First-principles data

We ran r2SCAN+rVV10 on monoclinic SnSbTeSe2 (P21/m) and found that its EFG tensor eigenvalue Vzz for Te is 9.91 ×10²¹ V/m² and its tellurium electric field gradient (EFG) asymmetry parameter is 0.59.
When CoNiSi (Pnma) is calculated with r²SCAN, the EFG tensor eigenvalue Vzz for Co is 1.88 ×10²¹ V/m², the cobalt electric field gradient (EFG) asymmetry parameter is 0.14, the size of the Co NMR quadrupolar coupling CQ is 19.1 MHz, the highest ν_NQR(Co) is 4.09 MHz, the EFG tensor eigenvalue Vzz for Ni is -2.01 ×10²¹ V/m² and the nickel electric field gradient (EFG) asymmetry parameter is 0.93.
When Ti4NbPd3 (P4/mmm) is calculated with r²SCAN, the EFG tensor eigenvalue Vzz for Nb is 7.82 ×10²¹ V/m², the niobium electric field gradient (EFG) asymmetry parameter is 0.00, the size of the Nb NMR quadrupolar coupling CQ is 60.5 MHz and the highest ν_NQR(Nb) is 10.1 MHz.
We ran r²SCAN on orthorhombic Ga3Ag2Ba (Cmcm) and found that its EFG tensor eigenvalue Vzz for Ba is -6.82 ×10²¹ V/m², its barium electric field gradient (EFG) asymmetry parameter is 0.35, its size of the Ba NMR quadrupolar coupling CQ is 38.9 MHz, its highest ν_NQR(Ba) is 19.9 MHz, its EFG tensor eigenvalue Vzz for Ag is 3.12 ×10²¹ V/m² and its silver electric field gradient (EFG) asymmetry parameter is 0.62.
When orthorhombic disilver sulfide (P212121) is calculated with r²SCAN, the EFG tensor eigenvalue Vzz for S is -2.88 ×10²¹ V/m², the sulfur electric field gradient (EFG) asymmetry parameter is 0.75, the size of the S NMR quadrupolar coupling CQ is 4.83 MHz and the highest ν_NQR(S) is 2.63 MHz.
When hexagonal SnPdRh (P63/mmc) is calculated with r²SCAN, the EFG tensor eigenvalue Vzz for Rh is 4.59 ×10²¹ V/m², the rhodium electric field gradient (EFG) asymmetry parameter is 0.00, the EFG tensor eigenvalue Vzz for Pd is -4.38 ×10²¹ V/m², the palladium electric field gradient (EFG) asymmetry parameter is 0.00, the size of the Pd NMR quadrupolar coupling CQ is 69.9 MHz and the highest ν_NQR(Pd) is 21.0 MHz.
We ran r²SCAN on Cu6MnTaS8 (P-4m2) and found that its EFG tensor eigenvalue Vzz for Mn is 0.37 ×10²¹ V/m², its manganese electric field gradient (EFG) asymmetry parameter is 0.00, its size of the Mn NMR quadrupolar coupling CQ is 2.96 MHz, its highest ν_NQR(Mn) is 0.887 MHz, its EFG tensor eigenvalue Vzz for Ta is -1.19 ×10²¹ V/m² and its tantalum electric field gradient (EFG) asymmetry parameter is 0.00.
When triclinic C22H24N2O8 (P-1) is calculated with r2SCAN+rVV10, the EFG tensor eigenvalue Vzz for N is -8.22 ×10²¹ V/m², the nitrogen electric field gradient (EFG) asymmetry parameter is 0.30, the size of the N NMR quadrupolar coupling CQ is 4.06 MHz and the highest ν_NQR(N) is 3.35 MHz.